DFT results

According to HSE06, K2PtCl6-type Rb2MoBr6 has a cell volume of 1219 Å³, a number of atoms in the cell of 36 and a volume per atom of 33.86 Å³.
At the r²SCAN level, Ba3Sc2HfO8 in P4/mmm shows a unit-cell volume of 214.3 Å³ and a number of atoms in the cell of 14.
At the HSE06 level, InGa5Sb6 in P3m1 shows a cell volume V (12 atoms) of 359.0 Å³.
According to r²SCAN, monoclinic W2Si3 in C2/m has a cell volume V (Z = 4) of 308.5 Å³ and a volume per atom of 15.43 Å³.
According to r2SCAN+rVV10, monoclinic TlAgPu2Br8 in P2/m has a cell volume (Z = 1) of 412.4 Å³.
According to PBEsol, Pd7Cu in Fm-3m has a volume of the unit cell (32 atoms) of 454.4 Å³.
At the HSE06 level, monoclinic NaSb in P21/c shows a unit cell volume (Z = 8) of 477.0 Å³.
At the AM05 level, Hf3Si in Pm-3m shows a volume of the conventional unit cell (Z = 1) of 75.33 Å³.
According to r²SCAN, Sm2MoO6 in C2/c has a unit cell volume (72 atoms) of 972.7 Å³.
According to r²SCAN, hexagonal ErFe2Co3 in P6/mmm has a unit-cell volume of 83.70 Å³ and a number of atoms in the cell of 6.
At the r²SCAN level, orthorhombic TaAlSi in Fdd2 shows a unit cell volume of 368.2 Å³ and a number of atoms in the cell of 24.
According to r²SCAN, tetragonal Mo2Si in P4/nmm has a cell volume V (Z = 2) of 89.49 Å³.